Computed values

With SevenNet-l3i5 (machine-learned potential), we obtain for ZnAgCaSi2 (space group No. 5) a transverse speed of sound in a polycrystal of 2.350 km/s and an elastic Debye temperature of 295.8 K.
Calculations on Pd9PtGa2 (space group P4/mmm) with r2SCAN yield a states at the Fermi level per eV per atom of its element (Pd 4d) of 0.96, a states at the Fermi level per eV per atom of its element (Pt 5d) of 1.12, a states at the Fermi level per eV per atom of its element (Ga 4s) of 0.11 and a states at the Fermi level per eV per atom of its element (Ga 4p) of 0.10.
With r2SCAN, we obtain for PuAgF6 (space group No. 148) a site moments (Ag) of -0.11 μB and a site moments (Pu) of 2.79 μB.
With r2SCAN, we obtain for RhSrAsO6 (space group No. 149) a nearest neighbours (As–O) of 1.84 Å, a nearest neighbours (Rh–O) of 1.95 Å and a nearest neighbours (Sr–O) of 2.53 Å.
Calculations on Fm-3m PaN(111) on Imma MgB7(001) with r2SCAN+rVV10 yield a shortest distance across of 2.44 Å and an interface dipole of -0.685 eV.
With r2SCAN, we obtain for PdFeAs (space group No. 11) a states at the Fermi level of 0.45 per eV per atom.
With r2SCAN, we obtain for Ca4NdO10B3 (space group No. 8) a distance to the next valence band of 0.17 eV.
With r2SCAN with HSE06 band edges, we obtain for F on the O site in olivine Mg2GeO4 (crystallographic site 8d, x/a = 0.16, y/b = 0.52, z/c = 0.27) (remark: further charges may be stable) a zero phonon line (hole capture at charge -1) of 4.20 eV, a relaxation energy (hole capture at charge -1) of 1.45 eV, a mean phonon energy (hole capture at charge -1) of 60 meV, a lower bound on the Huang Rhys factor (hole capture at charge -1) of 24.3, a classical barrier to nonradiative capture (hole capture at charge -1) of 1.31 eV and an emission peak if radiative (hole capture at charge -1) of 2.75 eV.
Calculations on CuGe2O5 (space group Pnma) with HSE06 yield a volume of 14 Å³ per atom.
Calculations on Tl4SnSe4 (space group P21/c) with r2SCAN+rVV10 yield a calculated least direct gap of 1.39 eV and a calculated band gap with spin-orbit coupling of 1.27 eV. In experiments on it, the band gap is 1.5 eV.
With N12, we obtain for Zn3BeS4 (space group No. 215) (+1.6% uniaxial strain parallel to [001]) a mean electronic relative permittivity of 5.342, a long-wavelength refractive index (mean over directions) of 2.311 and a birefringence (extraordinary less ordinary index) of 0.017.
Calculations on RhHgRbF6 (space group No. 149) with r2SCAN yield a r2SCAN gap without the coupling of 1.98 eV.
Calculations on C10H10F2S2 (space group No. 2) with r2SCAN+rVV10 yield an electron effective mass of 5.60 electron masses.
Calculations on Mo2GaKO8 (space group No. 15) with r2SCAN shifted to the HSE06 gap yield a refractive index at 589 nm (at 8° from c) of 1.88, a refractive index at 589 nm (along b) of 1.89 and a refractive index at 589 nm (nearly perpendicular to the bc plane) of 1.92.
Calculations on holes in CuYO3 (space group No. 57) with r2SCAN + SOC (remark: The undoped crystal's own electrons and holes change the coefficient by 10 μV/K or more up to 10¹⁸ per cm³ at 900 K, and the second set's often at heavier doping and lower temperature too. Those values hang on the gap, and on giving electrons and holes the same relaxation time. r2SCAN usually makes a gap too narrow) yield a highest power factor over relaxation time (300 K) of 13 ×10¹⁰ W/(m K² s), a highest power factor over relaxation time (600 K) of 24 ×10¹⁰ W/(m K² s) and a highest power factor over relaxation time (900 K) of 30 ×10¹⁰ W/(m K² s).
With r2SCAN+rVV10, we obtain for F-43m GaAs(100) on F-43m CuBr(100), fit 2 a shortest distance across of 2.28 Å.